formula & symmetry & system & method & Seebeck coefficient at 600 K (doping 1e+18 per cm³) [μV/K] & Seebeck coefficient at 600 K (doping 1e+19 per cm³) [μV/K] & Seebeck coefficient at 600 K (doping 1e+20 per cm³) [μV/K] & Seebeck coefficient at 600 K (doping 1e+21 per cm³) [μV/K] \\
\hline
sodium gold fluoride (NaAuF₄) & No. 140 & p-type transport & r²SCAN+SOC & 845 & 646 & 448 & 252 \\